DFT results

- MoMn$_7$As$_6$ (#12): r²SCAN+rVV10 magnetic moment 0.00 μB/formula unit
- NaCeMnWO$_6$ (#160): r²SCAN+U magnetic moment 0.00 μB/formula unit
- RbF$_3$ (#166): PBE0 magnetic moment 0.00 μB/formula unit
- Nb2Fe3Pt3 (Pmmm): v2-sregTM (remark: another spin order may be lower) magnetic moment 3.72 μB/formula unit
- LaSn (#141): r²SCAN magnetic moment 0.00 μB/formula unit
- Zr$_5$O$_2$ (#15): r²SCAN magnetic moment 0.00 μB/formula unit
- Eu2MnSi2O7 (P-421m): r²SCAN+U magnetic moment 9.0 μB/formula unit
- Cr$_2$Pu$_3$N$_6$ (#139): r²SCAN magnetic moment 0.00 μB/formula unit
- Sr$_2$Ir (#225): r²SCAN magnetic moment 0.00 μB/formula unit
- Ba$_2$PtSn$_6$ (#164): r²SCAN+rVV10 magnetic moment 0.00 μB/formula unit
- Ra4Ge2O (P21/m): r²SCAN magnetic moment 0.00 μB/formula unit
- KLaRu$_2$Se$_6$ (#123): GGA-PBE (remark: doubtful; another spin order may be lower) magnetic moment 2.40 μB/formula unit
- boron triiodide (#176): r²SCAN+rVV10 magnetic moment 0.00 μB/formula unit
- 1T-molybdenum disulfide: r²SCAN+D4 magnetic moment 0.00 μB/formula unit
- titanium difluoride (#225): GGA-PBE magnetic moment 0.00 μB/formula unit
- AgBi3Te3S2 (R3m): GGA-PBE magnetic moment 0.00 μB/formula unit